Calculated properties

When Li on Zn's site in CuZn2AlTe4 in I-42m is calculated with r²SCAN+rVV10 with HSE06 band edges, the (0/-1) thermodynamic transition level above the valence band edge is 0.05 eV and the (0/-1) thermodynamic transition level below the conduction band edge is 2.20 eV. When the C_O defect in BaTe₄O₉ in C2/c (site 8f at 0.01 0.5 0.06) is calculated with r²SCAN with HSE06 band edges (remark: further charges may be stable), the (+4/+2) thermodynamic transition level above the valence band edge is 1.61 eV, the (+4/+2) thermodynamic transition level below the conduction band edge is 2.68 eV, the (+2/0) thermodynamic transition level above the valence band edge is 1.84 eV, the (+2/0) thermodynamic transition level below the conduction band edge is 2.46 eV, the (0/-2) thermodynamic transition level above the valence band edge is 2.42 eV and the (0/-2) thermodynamic transition level below the conduction band edge is 1.88 eV. When the Li_Mg defect in TaMg₂N₃ in C2/m (site 2d at 0 0.5 0.5) is calculated with DD-RSH-CAM, the (0/-1) thermodynamic transition level above the valence band edge is 0.00 eV and the (0/-1) thermodynamic transition level below the conduction band edge is 2.39 eV. We ran DFT-HSE06 on the V_Ca defect in fluorite calcium difluoride (remark: the host may rearrange around v_Ca(0)) and found that its (0/-1) thermodynamic transition level above the valence band edge is 1.64 eV and its (0/-1) thermodynamic transition level below the conduction band edge is 7.81 eV. When Cd vacancy in MgCdO2 in R-3m is calculated with DFT-HSE06 (remark: further charges may be stable), the (+2/-2) thermodynamic transition level above the valence band edge is 0.68 eV and the (+2/-2) thermodynamic transition level below the conduction band edge is 2.25 eV. We ran r²SCAN with HSE06 band edges on Ni on Zn's site in BeZnSi2P4 in I-4 and found that its (+1/0) thermodynamic transition level above the valence band edge is 0.36 eV, its (+1/0) thermodynamic transition level below the conduction band edge is 1.61 eV, its (0/-1) thermodynamic transition level above the valence band edge is 1.19 eV, its (0/-1) thermodynamic transition level below the conduction band edge is 0.78 eV, its (-1/-2) thermodynamic transition level above the valence band edge is 1.90 eV and its (-1/-2) thermodynamic transition level below the conduction band edge is 0.07 eV. We ran r²SCAN with HSE06 band edges on the C_N defect in Mg₂PN₃ in Cmc2₁ (site 4a at 0 0.39 0.12) and found that its (+1/0) thermodynamic transition level above the valence band edge is 0.21 eV, its (+1/0) thermodynamic transition level below the conduction band edge is 4.86 eV, its (0/-1) thermodynamic transition level above the valence band edge is 1.71 eV and its (0/-1) thermodynamic transition level below the conduction band edge is 3.36 eV. When Mg on Si's site in Si2ON2 in Cmc21 is calculated with r²SCAN with HSE06 band edges, the (+4/+2) thermodynamic transition level above the valence band edge is 0.28 eV, the (+4/+2) thermodynamic transition level below the conduction band edge is 6.33 eV, the (-1/-2) thermodynamic transition level above the valence band edge is 2.52 eV and the (-1/-2) thermodynamic transition level below the conduction band edge is 4.09 eV. When the Sb_Se defect in BaSb₂Se₄ in P2₁/c (site 4e at 0.4 0.08 0.4) is calculated with DFT-HSE06 (remark: further charges may be stable), the (+2/+1) thermodynamic transition level above the valence band edge is 0.09 eV, the (+2/+1) thermodynamic transition level below the conduction band edge is 1.55 eV, the (+1/-1) thermodynamic transition level above the valence band edge is 0.61 eV and the (+1/-1) thermodynamic transition level below the conduction band edge is 1.04 eV. When the Hᵢ defect in Ti₂Ba₃O₇ in Fmm2 is calculated with r²SCAN with HSE06 band edges, the (+1/-1) thermodynamic transition level above the valence band edge is 3.28 eV and the (+1/-1) thermodynamic transition level below the conduction band edge is 0.59 eV. When N on Se's site in Ca5SeS4 in C2/m is calculated with DFT-HSE06, the (+1/0) thermodynamic transition level above the valence band edge is 0.47 eV, the (+1/0) thermodynamic transition level below the conduction band edge is 2.76 eV, the (0/-1) thermodynamic transition level above the valence band edge is 1.25 eV and the (0/-1) thermodynamic transition level below the conduction band edge is 1.98 eV. When the Zr_Sc defect in TiSc₂CaO₆ in R3 (site 3a at 0 0 0.22) is calculated with DD-RSH-CAM (remark: further charges may be stable), the (+1/0) thermodynamic transition level above the valence band edge is 4.49 eV.